Crystal & Symmetry & Case & Theory & Work function φ [eV] \\
\hline
La$_{3}$IrCd$_{3}$ & R$\bar{3}$, rhombohedral & (11$\bar{2}$0) slab & DFT-r2SCAN & 3.3 \\
Ir$_{8}$Pd & I4/mmm, tetragonal & (100) slab, slab thickness = 8.1 Å & DFT-PBEsol & 5.0 \\
BaPdSi & P2$_{1}$3, cubic & (111) slab, terminated by Ba over Pd & DFT-r2SCAN & 3.0 \\
Cr$_{3}$AlB$_{4}$ & Pmmm, orthorhombic & (100) slab, terminated by 3 Cr over AlB$_{4}$ & DFT-r2SCAN & 4.6 \\
Sc$_{2}$Fe$_{3}$Al & P6$_{3}$/mmc, hexagonal & (10$\bar{1}$2) slab & DFT-r2SCAN & 3.4 \\
FeNi2 & Immm & (051) surface & DFT-r2SCAN & 4.6 \\
Hf5N2 & C2/c & (112) surface & DFT-r2SCAN & 4.0 \\
Ba$_{2}$SrMgTe$_{2}$S$_{3}$ & P2$_{1}$/m, monoclinic & (10$\bar{1}$) slab & r²SCAN+rVV10 & 4.3 \\